Within r2SCAN, BeZnB (space group F-43m) is found to have a volume of 10.0 Å³ per atom.
La2Au4Al3 (space group Cmce) was studied in r2SCAN, where its states at the Fermi level equals 0.48 per eV per atom.